Computed values

Crystal & Symmetry & Theory & Result \\
\hline
PtRh3 & Pm-3m & r2SCAN meta-GGA & average nearest-neighbour interatomic distance 2.711 angstrom; cell parameter a 3.835 angstrom; mean distance between the rhodium site and the 12 closest atoms 2.711 angstrom \\
PaZrN3 & C2/m & HSE06 hybrid DFT & calculated E_gap 2.2 eV \\
La2Mg4RuPt & Amm2 & r2SCAN meta-GGA & G-modulus 25.2 GPa; Young's modulus of elasticity 65.7 GPa; ν 0.30; density ρ 5.95 g/cm^3; bulk modulus (K) 55.6 GPa; universal anisotropic index 1.1 \\
Hf2Rh2BiSb & Pm & r2SCAN shifted to the HSE06 gap & calculated blueshift of the absorption onset from the bandgap 0.06 eV; direct absorption edge (α = 10 μm⁻¹) 2.02 eV; optical absorption coefficient for vertical transitions at a wavelength of 589 nm 11 per μm; photovoltaic efficiency limit of a 0.5 μm film from direct optical transitions 31.5 % \\